At the r2SCAN meta-GGA level, YMgRh2 (Fm-3m) shows a R at λ = 450 nm of 49 %, a R at λ = 550 nm of 58 %, a R at λ = 633 nm of 58 % and a R at λ = 650 nm of 57 %.
According to r2SCAN meta-GGA, HfZr4Fe5 (P4/mmm) has a Fermi-level DOS including spin-orbit effects of 0.41 per eV per atom and a SOC-corrected cohesive energy of 5.19 eV atom⁻¹.